DFT (r2SCAN) predicts that YbCdSn (P-62m) has a unit-cell volume of 231.4 Å³, a number of formula units Z of 3 and a volume per atom of 25.71 Å³.
r²SCAN+rVV10 gives Ca3Bi2Te6 (R-3m) a unit-cell volume (hexagonal axes) of 1105 Å³ and a number of atoms in the cell of 33.
r²SCAN+U gives Sr3AcMn2O8 (Amm2) a unit-cell volume of 378.8 Å³ and a number of formula units Z of 2.
PW91 predicts that CrFeNiZn (P4mm) has a unit-cell volume (4 atoms) of 51.68 Å³.
HISS+SOC predicts that Na2HgSnSSe3 (Cm) has a unit-cell volume of 469.3 Å³ and a number of atoms in the cell of 16.
DFT (r2SCAN) predicts that CaTaNO2 (I4/mcm) has a unit-cell volume of 242.8 Å³ and a number of formula units Z of 4.
DFT (LDA) predicts that Li2Cd2PBi (R3m) has a unit-cell volume (hexagonal axes) of 388.4 Å³, a number of atoms in the cell of 18 and a volume per atom of 21.58 Å³.
DFT-PBEsol predicts that Cs3SnPb2I9 (P-3m1) has a unit-cell volume of 717.8 Å³ and a number of formula units Z of 1.
DFT (r2SCAN) predicts that Ba5AuIn4 (P4/mmm) has a unit-cell volume (10 atoms) of 371.9 Å³.
r²SCAN+rVV10 gives BaSrS4 (C2/m) a unit-cell volume of 334.4 Å³, a number of formula units Z of 2 and a volume per atom of 27.87 Å³.
MACE-MPA-0 (machine-learned potential) predicts that rhombohedral LaOF (R-3m) has a unit-cell volume (hexagonal axes) of 290.5 Å³ and a number of formula units Z of 6.
DFT (LDA) predicts that lead fluoride (PbF2) (P4_12_12) has a unit-cell volume (Z = 4) of 196.7 Å³ and a volume per atom of 16.39 Å³.